Calculated properties

silver osmium chloride Ag2OsCl6 (space group R-3) by r2SCAN+rVV10 → minimum Os–Cl interatomic distance 2.33 Å, minimum Ag–Cl interatomic distance 2.55 Å
PrPoCl (space group P4/nmm) by r2SCAN+rVV10 → minimum Pr–Cl interatomic distance 2.99 Å, minimum Pr–Po interatomic distance 3.38 Å
intermetallic La3Mg2Co (space group Cmmm) by DFT-r2SCAN → minimum La–Co interatomic distance 2.70 Å, shortest Mg–Mg bond length 3.15 Å
La6Sb3Te2Se (space group C2/m) by r2SCAN+rVV10 → minimum La–Se interatomic distance 3.15 Å, minimum La–Sb interatomic distance 3.18 Å, minimum La–Te interatomic distance 3.25 Å
LiSbF4 (space group P2_13) by DFT-r2SCAN → minimum Li–F interatomic distance 1.84 Å, minimum Sb–F interatomic distance 1.97 Å
intermetallic Sr3Pd3In (space group Cmcm) by DFT-r2SCAN → minimum Pd–In interatomic distance 2.73 Å, shortest Pd–Pd bond length 2.78 Å, minimum Sr–Pd interatomic distance 3.17 Å
rhodium copper antimonide Rh2CuSb (space group Fm-3m) by DFT-r2SCAN → minimum Rh–Cu interatomic distance 2.67 Å, minimum Rh–Sb interatomic distance 2.67 Å
ordered Rb0.75K0.25Br (space group Cmmm) by r2SCAN+rVV10 → minimum K–Br interatomic distance 3.33 Å, minimum Rb–Br interatomic distance 3.39 Å
intermetallic Pd2CuAu6 (space group C2/m) by DFT-r2SCAN → shortest Au–Au bond length 2.75 Å, minimum Cu–Au interatomic distance 2.77 Å, minimum Pd–Au interatomic distance 2.77 Å
BaCa(SeO4)2 (space group R-3) by DFT-r2SCAN → minimum Se–O interatomic distance 1.65 Å, minimum Ca–O interatomic distance 2.37 Å, minimum Ba–O interatomic distance 2.99 Å
C9H11AlN2 (space group C2/m) by r2SCAN+rVV10 → minimum H–C interatomic distance 1.08 Å, minimum N–C interatomic distance 1.33 Å, shortest C–C bond length 1.38 Å, minimum N–Al interatomic distance 1.91 Å
francium samarium oxide FrSmO2 (space group R-3m) by DFT-r2SCAN → minimum Sm–O interatomic distance 2.40 Å, minimum Fr–O interatomic distance 3.17 Å
gadolinium erbium silver sulfide GdErAg2S4 (space group Cmm2) by DFT-r2SCAN → minimum Ag–S interatomic distance 2.59 Å, minimum Er–S interatomic distance 2.73 Å, minimum Gd–S interatomic distance 2.78 Å
titanium nickel germanide TiNi12Ge3 (space group P4/mmm) by DFT-r2SCAN → shortest Ni–Ni bond length 2.49 Å, minimum Ni–Ge interatomic distance 2.50 Å, minimum Ti–Ni interatomic distance 2.51 Å
La6C2NF3 (space group C2/m) by DFT-r2SCAN → minimum La–N interatomic distance 2.57 Å, minimum La–C interatomic distance 2.60 Å, minimum La–F interatomic distance 2.72 Å
Ag3PO4 (space group Pmn2_1) by DFT-r2SCAN → minimum P–O interatomic distance 1.54 Å, minimum Ag–O interatomic distance 2.29 Å
LaAsO3 (space group R-3m) by r2SCAN+rVV10 → minimum As–O interatomic distance 1.79 Å, minimum La–O interatomic distance 2.30 Å
lanthanum gallium germanide La4GaGe3 (space group Pmm2) by DFT-r2SCAN → minimum Ga–Ge interatomic distance 2.64 Å, shortest Ge–Ge bond length 2.68 Å, minimum La–Ge interatomic distance 3.19 Å, minimum La–Ga interatomic distance 3.20 Å
rubidium plutonium fluoride Rb4PuF10 (space group P4/m) by DFT-r2SCAN → shortest F–F bond length 1.99 Å, minimum Pu–F interatomic distance 2.18 Å, minimum Rb–F interatomic distance 2.76 Å
C14 Laves phase Mo2Ni3Si by DFT-r2SCAN → shortest Ni–Ni bond length 2.32 Å, minimum Ni–Si interatomic distance 2.33 Å, minimum Mo–Ni interatomic distance 2.71 Å
C4H6F4O2 (space group P21/c) by r2SCAN+rVV10 → minimum H–O interatomic distance 0.99 Å, minimum C–H interatomic distance 1.09 Å, minimum C–F interatomic distance 1.36 Å
manganese palladium antimonide MnPd12Sb3 (space group P4/mmm) by DFT-r2SCAN → minimum Pd–Sb interatomic distance 2.74 Å, minimum Mn–Pd interatomic distance 2.78 Å, shortest Pd–Pd bond length 2.78 Å
C5H9NO2 (space group P212121) by r2SCAN+rVV10 → minimum H–N interatomic distance 1.02 Å, minimum C–H interatomic distance 1.09 Å, minimum C–O interatomic distance 1.24 Å
intermetallic Fe2Ni5Pt5 (space group C2/m) by DFT-r2SCAN → minimum Fe–Ni interatomic distance 2.52 Å, minimum Fe–Pt interatomic distance 2.55 Å, shortest Ni–Ni bond length 2.59 Å, minimum Ni–Pt interatomic distance 2.60 Å
Rb4H2ClF (space group P2/m) by r2SCAN+rVV10 → minimum Rb–H interatomic distance 2.90 Å, minimum Rb–F interatomic distance 2.91 Å, minimum Rb–Cl interatomic distance 3.14 Å
Zr5Sn2C3 (space group R-3m) by DFT-r2SCAN → minimum Zr–C interatomic distance 2.27 Å, minimum Zr–Sn interatomic distance 3.10 Å
intermetallic BaCu2Al3 (space group Cmcm) by DFT-r2SCAN → minimum Cu–Al interatomic distance 2.51 Å, minimum Ba–Al interatomic distance 3.40 Å
CeZnSbN (space group P4/nmm) by DFT-r2SCAN → minimum Ce–N interatomic distance 2.31 Å, minimum Zn–Sb interatomic distance 2.71 Å
TiTaNi (space group Fddd) by DFT-r2SCAN → shortest Ni–Ni bond length 2.42 Å, minimum Ti–Ni interatomic distance 2.55 Å, minimum Ta–Ni interatomic distance 2.63 Å
C34H32Cl4CuN6O2 (space group P-1) by r2SCAN+rVV10 → minimum H–C interatomic distance 1.08 Å, shortest N–N bond length 1.31 Å, minimum N–C interatomic distance 1.35 Å, shortest C–C bond length 1.37 Å, minimum C–O interatomic distance 1.42 Å, minimum C–Cl interatomic distance 1.74 Å
intermetallic Sc6RuZn5 (space group Cmmm) by DFT-r2SCAN → minimum Sc–Ru interatomic distance 2.79 Å, minimum Sc–Zn interatomic distance 2.83 Å
barium gold germanide BaAu4Ge12 (space group Im-3) by DFT-r2SCAN → shortest Ge–Ge bond length 2.46 Å, minimum Au–Ge interatomic distance 2.59 Å, minimum Ba–Ge interatomic distance 3.45 Å